Calculated properties

NaAcTe2 in P63/mmc | DFT (r2SCAN) | unit cell volume (Z = 2): 307.4 Å³
YBi2O4Cl in P4/mmm | hybrid DFT (HSE06) | unit cell volume: 133.4 Å³ | number of formula units Z: 1
Cd2HgMg2S5 in R3m | DFT (r2SCAN) | unit cell volume (hexagonal axes): 733.1 Å³ | number of formula units Z: 3 | volume per atom: 24.44 Å³
CeSc2In3 in P4/mmm | PET-OMat-S (machine-learned potential) | unit cell volume (6 atoms): 144.3 Å³
CdZn2Se3 in P31m | r2SCAN+D3(BJ)-ATM | unit cell volume: 292.3 Å³ | number of formula units Z: 2
Ni2CuAl in P4/mmm | PET-OMAD-S (machine-learned potential) | unit cell volume (Z = 1): 44.62 Å³
antifluorite K2O | DFT (r2SCAN) | unit cell volume: 257.4 Å³ | number of atoms in the cell: 12 | volume per atom: 21.45 Å³
Sr10Ni5O19 in C2/m | DFT (r2SCAN) | unit cell volume: 886.7 Å³ | number of atoms in the cell: 68
CeB6 in Pm-3m | B3LYP | unit cell volume (Z = 1): 71.40 Å³
Na2BiAsTe4 in P2/m | r2SCAN+rVV10 | unit cell volume (Z = 1): 243.0 Å³ | volume per atom: 30.37 Å³
GaN | PBEsol+D4 | unit cell volume: 44.72 Å³ | number of formula units Z: 2 | volume per atom: 11.18 Å³
CsSrBr3 in P4/mbm | PBEsol+D3 | unit cell volume (Z = 2): 383.3 Å³
MgTaReZn in F-43m | DFT (PBE) | unit cell volume (16 atoms): 260.9 Å³
LiAl5O8 in P4332 | hybrid DFT (HSE06) | unit cell volume: 492.8 Å³ | number of formula units Z: 4
YCo2SiSb in I4mm | DFT (r2SCAN) | unit cell volume (Z = 2): 168.5 Å³
SrBe2N2 in I4/mcm | PET-OMAD-S (machine-learned potential) | unit cell volume (20 atoms): 233.0 Å³
NiOsO4 in I41md | r2SCAN+U | unit cell volume (Z = 4): 250.6 Å³ | volume per atom: 10.44 Å³
SiGeO4 in I-4 | hybrid DFT (HSE06) | unit cell volume: 189.9 Å³ | number of formula units Z: 2
MnGa2Al6 in P-62c | DFT (PBEsol) | unit cell volume: 275.6 Å³ | number of atoms in the cell: 18
RaOs2O6 in P-1 | DFT (r2SCAN) | unit cell volume (Z = 2): 233.1 Å³
BiNF3 in C2/c | r2SCAN+rVV10 | unit cell volume: 635.6 Å³ | number of atoms in the cell: 40
Sr3GeO5 in P-43m | rigid-ion Morse (force field) | unit cell volume (Z = 1): 156.3 Å³
W2IrRh in P4/mmm | DFT (LDA) | unit cell volume (Z = 1): 57.22 Å³
HfTiNi2Cu2In2 in I-4 | DFT (r2SCAN) | unit cell volume: 499.8 Å³ | number of atoms in the cell: 32